Task: estimate the hybrid DFT (HSE06) result for the F-Y pair (F_O–Y_Sn) in alpha-SnO (#129) (remark: F_O–Y_Sn(0) has rearranged away from the named sites).
Answer: magnetic moment (q = 0) 0 μB

Task: estimate the hybrid DFT (HSE06) result for Ga on Si's site next to Zr on Si's site in α-quartz SiO2 (P3221) (remark: the host may rearrange around Ga_Si–Zr_Si(+1)).
Answer: magnetic moment (q = +1) 2 μB